First-principles data

Formula & Space group & Method & Unit cell volume (20 atoms) [Å³] & Volume per atom [Å³] \\
\hline
NaCHN4·H2O & Pmma & r2SCAN+rVV10 & 200.6 & 10.03 \\